First-principles data

Calculations on Sc2SnS4 (space group Cmcm) with r2SCAN (remark: has imaginary modes) yield a most imaginary phonon frequency of -68 cm-1, a highest phonon frequency of 366 cm-1 and a highest longitudinal phonon frequency at gamma of 366 cm-1.

With r2SCAN, we obtain for K2TlPuO6 (space group #225) (remark: has imaginary modes) a most imaginary phonon frequency of -23 cm-1 and a highest phonon frequency of 725 cm-1.

Calculations on Ba3SrP2N6 (space group P-3m1) with r2SCAN (remark: has imaginary modes) yield a most imaginary phonon frequency of -71 cm-1, a highest phonon frequency of 1153 cm-1 and a highest longitudinal phonon frequency at gamma of 1147 cm-1.

With r2SCAN, we obtain for Sr2Pb2EuCu3O8 (space group P4/mmm) (remark: has imaginary modes) a most imaginary phonon frequency of -159 cm-1.

Calculations on AgGaTeS (space group #24) with r2SCAN+rVV10 (remark: has imaginary modes) yield a most imaginary phonon frequency of -17 cm-1, a highest phonon frequency of 350 cm-1 and a highest longitudinal phonon frequency at gamma of 350 cm-1.

With r2SCAN, we obtain for BaMn2PN (space group Cmcm) (remark: has imaginary modes) a most imaginary phonon frequency of -24 cm-1, a highest phonon frequency of 503 cm-1 and a highest longitudinal phonon frequency at gamma of 503 cm-1.

Calculations on BaV(BO3)2 (space group R-3) with r2SCAN+U (remark: has imaginary modes) yield a most imaginary phonon frequency of -36 cm-1, a highest phonon frequency of 1385 cm-1 and a highest longitudinal phonon frequency at gamma of 1376 cm-1.

With r2SCAN+U, we obtain for CaNi2(PO4)2 (space group R-3) (remark: has imaginary modes) a most imaginary phonon frequency of -51 cm-1, a highest phonon frequency of 1207 cm-1 and a highest longitudinal phonon frequency at gamma of 1199 cm-1.

With r2SCAN+U, we obtain for BiFeO4 (space group I41/a) (remark: has imaginary modes) a most imaginary phonon frequency of -52 cm-1.

With r2SCAN, we obtain for Sn6SiO8 (space group F-43m) (remark: has imaginary modes) a most imaginary phonon frequency of -89 cm-1, a highest phonon frequency of 860 cm-1 and a highest longitudinal phonon frequency at gamma of 860 cm-1.

With r2SCAN, we obtain for Ca3Ir4Ge13 (space group Pm-3n) (remark: has imaginary modes) a most imaginary phonon frequency of -98 cm-1 and a highest phonon frequency of 271 cm-1.

With r2SCAN, we obtain for BaSr2F8 (space group #71) (remark: has imaginary modes) a most imaginary phonon frequency of -63 cm-1.

Calculations on mitscherlichite (K2CuCl4·2H2O) with r2SCAN (remark: has imaginary modes) yield a most imaginary phonon frequency of -52 cm-1, a highest phonon frequency of 3441 cm-1 and a highest longitudinal phonon frequency at gamma of 3441 cm-1.

With r2SCAN, we obtain for Ca4MgAl2Si3O14 (space group P1) (remark: has imaginary modes) a most imaginary phonon frequency of -29 cm-1, a highest phonon frequency of 1082 cm-1 and a highest longitudinal phonon frequency at gamma of 1082 cm-1.

With r2SCAN, we obtain for InVO2(SeO3)2 (space group #6) (remark: has imaginary modes) a most imaginary phonon frequency of -71 cm-1, a highest phonon frequency of 1070 cm-1 and a highest longitudinal phonon frequency at gamma of 1053 cm-1.

Calculations on CaSn5Se6 (space group #12) with r2SCAN+rVV10 (remark: has imaginary modes) yield a most imaginary phonon frequency of -16 cm-1.